Simulation summary

We ran DFT-r2SCAN on Pt6In2B (#225) and found that its cell volume is 556.9 Å³ and its number of atoms in the cell is 36.
When Rb2Hg2PdCl8 (#12) is calculated with DFT-PBE, the unit-cell volume is 822.4 Å³ and the number of formula units Z is 2.